First-principles data

Mg3Zr9C2N10 [P-3m1] by r2SCAN -> ρ(300 K) for 8 nm × 8 nm wire from r2SCAN 41.6 μΩ-cm
O63.64La18.18Hf18.18 glass, S dopant on an O site (S(O)), site average, Fermi energy at the valence band edge, μ from orthorhombic solid S8 and O2 molecules by r2SCAN (remark: the same calculation in HSE06 failed its lab check; a learned potential made the glass) -> formation energy in charge state +2 0.65 eV, formation energy in charge state +1 2.51 eV, formation energy in charge state 0 3.19 eV, formation energy in charge state -1 7.10 eV
TiVZn4(110) surface [P4/mmm], 7.7-Å-thick slab by PBEsol -> average distance from each atom to its closest neighbor 2.585 Å, height difference between the highest and lowest nuclei in the film 5.927 Å, shortest interatomic distance 2.509 Å
PtCl3I [C2/m], biaxially strained by +2.4% in the (001) plane by PET-MAD-S 1.6+D3(BJ) (machine-learned potential) (remark: doubtful) -> E_strain 4.403 meV atom⁻¹, mean in-plane stress σ_∥ (positive = tensile) 1.179 GPa
C5H8O3S2 [P21/c] by r2SCAN+rVV10 -> per-atom electron population of the occupied C(2p) states 2.6, band center ε_2p − E_VBM of occupied C states -5.28 eV, per-atom electron population of the occupied H(1s) states 0.6, band center ε_1s − E_VBM of occupied H states -5.49 eV, per-atom electron population of the occupied O(2p) states 4.5, band center ε_2p − E_VBM of occupied O states -4.69 eV
DyNi4B [P6/mmm] by r2SCAN -> V/N 12 Å^3/atom
Hf6MnTe2 [P-62m] by r2SCAN -> density of states at the Fermi level 0.49 per eV per atom
LaNi2Cu [R-3m] by r2SCAN -> unscreened free-electron (Drude) plasma energy 3.37 eV, smallest principal value of unscreened ħω_p 2.74 eV, first (lowest) plasmon energy 10.11 eV, LSPR quality factor −ε′/ε″ (λ = 633 nm) 0.14, opaque-surface solar absorptance α_sol 40 %, T_vis of a 10 nm film 22 %